DFT results

compound  symmetry  functional  cell volume V [Å³]  number of formula units Z
monoclinic NbAsI  Cm  MACE-MPA-0 (machine-learned potential)  506.9  6